[r²SCAN] zinc-blende ZnSe [F-43m], In on Zn's site next to a vacancy of Zn: lowest total energy found for defects 5.67 Å apart minus that of the nearest pair in the -1 charge state = 0.24 eV
[r²SCAN] zinc-blende GaAs, In_{Ga}–Be_{Ga} center: lowest total energy found for defects 5.67 Å apart minus that of the nearest pair in the -1 charge state = 0.02 eV
[r²SCAN] c-BN, C_{N}–Be_{B} center: lowest total energy found for defects 2.99 Å apart minus that of the nearest pair in the -2 charge state = -1.24 eV
[r²SCAN] wurtzite ZnO, N_{O}–Al_{Zn} center: lowest total energy found for defects 3.23 Å apart minus that of the nearest pair in the 0 charge state = 0.23 eV, lowest total energy found for defects 3.79 Å apart minus that of the nearest pair in the 0 charge state = 0.23 eV, lowest total energy found for defects 4.57 Å apart minus that of the nearest pair in the 0 charge state = 0.25 eV
[r²SCAN] alpha-Al2O3 [R-3c], F on O's site next to Zn on Al's site: lowest total energy found for defects 3.22 Å apart minus that of the nearest pair in the 0 charge state = 0.46 eV, lowest total energy found for defects 3.43 Å apart minus that of the nearest pair in the 0 charge state = 0.49 eV, lowest total energy found for defects 3.56 Å apart minus that of the nearest pair in the 0 charge state = 0.48 eV, lowest total energy found for defects 3.86 Å apart minus that of the nearest pair in the 0 charge state = 0.34 eV, lowest total energy found for defects 4.16 Å apart minus that of the nearest pair in the 0 charge state = 0.32 eV, lowest total energy found for defects 4.33 Å apart minus that of the nearest pair in the 0 charge state = 0.44 eV
[r²SCAN] zinc-blende Si0.5Ge0.5, C_{Si}–As_{Si} center, ordered alloy phase (remark: As_Si–C_Si(+1) can rearrange into a lower defect): lowest total energy found for defects 5.55 Å apart minus that of the nearest pair in the +1 charge state = 0.03 eV
[r²SCAN] m-ZrO2, Mg_{Zr}–Ga_{Zr} center: lowest total energy found for defects 4.56 Å apart minus that of the nearest pair in the -3 charge state = 0.04 eV
[r²SCAN] tetragonal SnO, Y_{Sn}–Na_{Sn} center: lowest total energy found for defects 4.94 Å apart minus that of the nearest pair in the 0 charge state = 0.02 eV